Mg₂Cd₆TeSSe₆ in #1 by DFT-r2SCAN => unit cell volume 456.3 Å³, number of formula units Z 1
CdClI in #12 by vdW-DF2 => unit cell volume 405.4 Å³, number of atoms in the cell 12, volume per atom 33.78 Å³
NaGaTe₂ in #164 by PET-OMat-S (machine-learned potential) => unit cell volume (4 atoms) 113.9 Å³
Sc₂AlN₃ in #8 by MACE-MPA-0 (machine-learned potential) => unit cell volume (24 atoms) 297.0 Å³
Ni₂MnGa in #225 by B3LYP => unit cell volume 206.2 Å³, number of formula units Z 4
ErTmIr₂ in #225 by DFT-r2SCAN => unit cell volume 304.5 Å³, number of atoms in the cell 16
ZrZn₅ in #10 by DFT-HSE06 => unit cell volume 97.08 Å³, number of formula units Z 1, volume per atom 16.18 Å³
AlCu in #59 by DFT-PBEsol => unit cell volume 52.90 Å³, number of formula units Z 2, volume per atom 13.22 Å³
MnZn₂O₃ in #8 by SevenNet-l3i5 (machine-learned potential) => unit cell volume (Z = 2) 156.0 Å³
TaPt₅ in #65 by DFT-PBEsol => unit cell volume 183.6 Å³, number of atoms in the cell 12, volume per atom 15.30 Å³
SrCr₂Si₂O₈ in #165 by PBE+U => unit cell volume (Z = 2) 391.8 Å³
Zr₃TiSe₈ in #44 by DFT-r2SCAN => unit cell volume 1238 Å³, number of formula units Z 4
MoCrSb₄ in #10 by PET-OMat-S (machine-learned potential) => unit cell volume (Z = 1) 140.3 Å³, volume per atom 23.38 Å³
Ta₂AuAl in #123 by rVV10 => unit cell volume (Z = 1) 69.81 Å³
LaPtPb3 in I4mm by DFT-r2SCAN => unit cell volume 287.1 Å³, number of atoms in the cell 10, volume per atom 28.71 Å³
ordered NaIn₀.₅Ga₀.₅Ge₂N₄ in #81 by r2SCAN+rVV10 => unit cell volume 194.9 Å³, number of atoms in the cell 16, volume per atom 12.18 Å³
EuPa2O6 in P-3m1 by DFT-r2SCAN => unit cell volume (Z = 1) 123.3 Å³
W4SeS7 in Cm by PBE+D3(BJ) => unit cell volume 424.9 Å³, number of formula units Z 2
beta-WB by DFT (LDA) => unit cell volume (8 atoms) 80.87 Å³
CsThTe₄ in #63 by r2SCAN+rVV10 => unit cell volume (24 atoms) 982.3 Å³, volume per atom 40.93 Å³
K2NiPbO4 in P2/m by DFT-PBEsol => unit cell volume (Z = 1) 110.4 Å³
HfZr3Mo2Ge4 in Amm2 by DFT-r2SCAN => unit cell volume 354.4 Å³, number of formula units Z 2, volume per atom 17.72 Å³
Mg₄AgAl in #97 by DFT-r2SCAN => unit cell volume (Z = 2) 247.2 Å³
Rh₄P₃Te₅ in #146 by DFT-r2SCAN => unit cell volume (hexagonal axes, Z = 3) 709.2 Å³